Task: estimate the r2SCAN+rVV10 result for monoclinic La6P2Te3S [C2/m].
Answer: cell volume 722.4 Å³, number of formula units Z 2 and volume per atom 30.10 Å³

Q: What does DFT-r2SCAN give for Na2InIrS4 [P4122]?
A: The cell volume is 612.2 Å³, the number of formula units Z is 4 and the volume per atom is 19.13 Å³.

Q: What does DFT-PBE give for cubic PdCu7 [Fm-3m]?
A: The unit-cell volume is 398.1 Å³ and the number of formula units Z is 4.

Task: estimate the DFT-r2SCAN result for Mg2Cd [Pnma].
Answer: cell volume V (Z = 4) 255.4 Å³

Task: estimate the DFT-r2SCAN result for orthorhombic calcium ferrate(IV) [Pnma].
Answer: unit cell volume 211.0 Å³ and number of atoms in the cell 20

Task: estimate the DFT-r2SCAN result for monoclinic TaNbGe2Si2 [C2/m].
Answer: volume of the unit cell 184.5 Å³ and number of atoms in the cell 12

Task: estimate the PBE+D3(BJ) result for gamma-gallium selenide [R3m].
Answer: unit cell volume (hexagonal axes) 293.0 Å³ and number of atoms in the cell 12

Task: estimate the DFT-r2SCAN result for SiGe [P63/mmc].
Answer: unit cell volume (4 atoms) 71.43 Å³

Q: What does r2SCAN+U give for tetragonal Ca2CrTaO6 [I4/m]?
A: The cell volume V (Z = 2) is 231.0 Å³.

Q: What does DFT-PBEsol give for Hf4S [Pm-3m]?
A: The unit cell volume is 106.0 Å³ and the number of atoms in the cell is 5.

Task: estimate the DFT-r2SCAN result for TiMo2AlC2 [P63/mmc].
Answer: volume of the conventional unit cell (Z = 2) 144.9 Å³

Task: estimate the r2SCAN+rVV10 result for orthorhombic arsenic triselenide [Pnma].
Answer: conventional cell volume (20 atoms) 496.9 Å³

Q: What does DFT-HSE06 give for orthorhombic FeCoGe4 [Cmmm] (remark: doubtful)?
A: The unit cell volume is 201.4 Å³ and the number of formula units Z is 2.

Q: What does DFT-r2SCAN give for hexagonal Zr2AgAuZn2 [P-6m2]?
A: The cell volume V (6 atoms) is 106.2 Å³ and the volume per atom is 17.70 Å³.

Q: What does SevenNet-0 (machine-learned potential) give for rhombohedral MgCdO2 [R-3m]?
A: The unit cell volume (hexagonal axes) is 140.2 Å³, the number of formula units Z is 3 and the volume per atom is 11.68 Å³.

Task: estimate the PET-OMat-S (machine-learned potential) result for hexagonal TaW2N3 [P-6m2].
Answer: unit-cell volume (6 atoms) 63.50 Å³ and volume per atom 10.58 Å³